Computed values

With HSE06 hybrid DFT, we obtain for Pd₅AlSb (space group P4/mmm) a theoretical energy gap of 0.00 eV.